When electrons in BaAu2GeSe2S2 in C2 is calculated with HSE06 + spin-orbit coupling, the Seebeck coefficient at 300 K and a carrier concentration of 1e+18 cm⁻³ is -431 μV/K, the Seebeck coefficient at 300 K and a carrier concentration of 1e+19 cm⁻³ is -238 μV/K, the Seebeck coefficient at 300 K and a carrier concentration of 1e+20 cm⁻³ is -84 μV/K and the Seebeck coefficient at 300 K and a carrier concentration of 1e+21 cm⁻³ is -34 μV/K. We ran HSE06 + spin-orbit coupling on electrons in AgLaBaSeS₂ in Cmcm and found that its Seebeck coefficient at 300 K and a carrier concentration of 1e+18 cm⁻³ is -475 μV/K, its Seebeck coefficient at 300 K and a carrier concentration of 1e+19 cm⁻³ is -279 μV/K, its Seebeck coefficient at 300 K and a carrier concentration of 1e+20 cm⁻³ is -109 μV/K and its Seebeck coefficient at 300 K and a carrier concentration of 1e+21 cm⁻³ is -27 μV/K. When electrons in rock-salt LaP in Fm-3m is calculated with HSE06 + spin-orbit coupling, the Seebeck coefficient at 300 K and a carrier concentration of 1e+18 cm⁻³ is -165 μV/K, the Seebeck coefficient at 300 K and a carrier concentration of 1e+19 cm⁻³ is -188 μV/K and the Seebeck coefficient at 300 K and a carrier concentration of 1e+20 cm⁻³ is -65 μV/K. We ran r2SCAN + spin-orbit coupling on holes in IrLaGe₃ in I4mm (remark: The undoped crystal's own electrons and holes change the coefficient by 10 μV/K or more up to 10²¹ per cm³ at 300 K, up to 10²¹ at 600 K and up to 10²¹ at 900 K, and the second set's often at heavier doping and lower temperature too. Those values hang on the overlap, and on giving electrons and holes the same relaxation time. HSE06 gives these bands no gap) and found that its Seebeck coefficient at 300 K and a carrier concentration of 1e+18 cm⁻³ is 2 μV/K, its Seebeck coefficient at 300 K and a carrier concentration of 1e+19 cm⁻³ is 2 μV/K, its Seebeck coefficient at 300 K and a carrier concentration of 1e+20 cm⁻³ is 3 μV/K and its Seebeck coefficient at 300 K and a carrier concentration of 1e+21 cm⁻³ is 3 μV/K.